First-principles data

[r²SCAN+SOC] FeB-type zirconium monogermanide, (001) face, 5.4 Å thick film (remark: doubtful: it includes the strain energy of another functional's geometry): surface energy per unit area = 1.36 J/m^2
[r2SCAN meta-GGA] ScNi4As2 (P42/mnm), (210) face, NM calculation: surface energy per unit area = 1.59 J/m^2